Computed values

According to DFT-HSE06, AgBO2 (I-42d) (remark: doubtful: it includes the strain energy of another functional's geometry) has an E_f of -1.50 eV atom⁻¹.
According to r2SCAN+SOC, Al4 Ca1 Zn3 (P4/mmm) has an E_f of -0.20 eV atom⁻¹.
According to DFT-r2SCAN, Ag3 Br6 Lu1 (R3) has an E_f of -1.20 eV atom⁻¹.
At the r2SCAN+rVV10 level, PdPb2 (I4/mcm) shows an E_f of -0.23 eV atom⁻¹.
According to DFT-r2SCAN, Lu1 N2 Ta2 (R-3m) has an E_f of -1.39 eV atom⁻¹.
At the DFT-HSE06 level, ordered ZnGeAs1.5P0.5 (C2) shows an E_f of -0.24 eV atom⁻¹.
At the HSE06+D3(BJ) level, NbZr3Se5Te3 (P3m1) (remark: doubtful: it includes the strain energy of another functional's geometry) shows an E_f of -1.07 eV atom⁻¹.
According to DFT-PBEsol, Al4 Ge1 O10 Zr1 (Amm2) has an E_f of -2.83 eV atom⁻¹.
At the LAK level, Ag1 Au3 Ni8 (P-6m2) (remark: doubtful: it includes the strain energy of another functional's geometry) shows an E_f of 0.31 eV atom⁻¹.
At the DFT-r2SCAN level, Ge2 Mn2 Sc1 (I4/mmm) shows an E_f of -0.45 eV atom⁻¹.
At the DFT-r2SCAN level, Fe2 In3 Mn1 (P4/mmm) (remark: not the ground state; doubtful: it relaxed to a cell whose proportions differ from the given one's by over 8%) shows an E_f of 0.19 eV atom⁻¹.
According to AM05, Ag2 Cl3 Na1 (I4/mmm) (remark: doubtful: it includes the strain energy of another functional's geometry) has an E_f of -0.91 eV atom⁻¹.
At the DFT (LDA) level, Nb10 Pd1 Pt1 (C2/m) (remark: doubtful: it includes the strain energy of another functional's geometry) shows an E_f of -0.16 eV atom⁻¹.
According to DFT-HSE06, Mo4 Nb2 W3 (P-3m1) has an E_f of -0.11 eV atom⁻¹.
At the DFT-r2SCAN level, Au1 Cu1 Ti1 Zr1 (P4mm) shows an E_f of -0.32 eV atom⁻¹.
According to DFT-r2SCAN, Bi1 Ni2 Zr2 (P4/mbm) has an E_f of -0.42 eV atom⁻¹.
At the r2SCAN+rVV10 level, C7H5IO2 (P2_1) shows an E_f of -0.22 eV atom⁻¹.
According to r2SCAN+rVV10, Ce1 Li1 Se1 Te1 (R3m) has an E_f of -1.70 eV atom⁻¹.
According to SevenNet-0 (machine-learned potential), Ag1 Al2 Au2 Ca1 (P-3m1) has an E_f of -0.55 eV atom⁻¹.
According to PBE+D3, α-Ag3VO4 has an E_f of -1.07 eV atom⁻¹.
At the DFT-r2SCAN level, As1 Ni1 Sb1 (Pmn2_1) shows an E_f of -0.22 eV atom⁻¹.
According to PET-OMat-S (machine-learned potential), N5 Nb4 Zr1 (C2/m) has an E_f of -1.12 eV atom⁻¹.
According to DFT-r2SCAN, O6 Sc3 Zr1 (P2_1/m) has an E_f of -3.67 eV atom⁻¹.
At the DFT (LDA) level, Ca2Mg4SSe5 (P-1) shows an E_f of -1.54 eV atom⁻¹.
At the DFT-r2SCAN level, K1 O3 Pd2 (R-3m) shows an E_f of -0.92 eV atom⁻¹.
According to r2SCAN+rVV10, Tl2RuBr6 (P4/mnc) has an E_f of -0.68 eV atom⁻¹.
According to DFT-r2SCAN, Sr6ZrO8 (Fm-3m) has an E_f of -3.16 eV atom⁻¹.
At the DFT-PBEsol level, Co2 Cu8 Pt1 (C2/m) shows an E_f of 0.05 eV atom⁻¹.
At the DFT-r2SCAN level, a random alloy of Co1.5Ni0.5B (I4/mcm) shows an E_f of -0.19 eV atom⁻¹.
At the DFT-r2SCAN level, C1 K1 N1 (Cc) shows an E_f of -0.38 eV atom⁻¹. Experimentally, C1 K1 N1 (Fm-3m) has a formation enthalpy of -113 kJ/mol (298 K).
At the TM level, ordered Ba2Sb0.75P0.25 (Amm2) (remark: doubtful: it includes the strain energy of another functional's geometry) shows an E_f of -0.89 eV atom⁻¹.
At the DFT-r2SCAN level, MgInGa2 (Cmcm) shows an E_f of -0.01 eV atom⁻¹.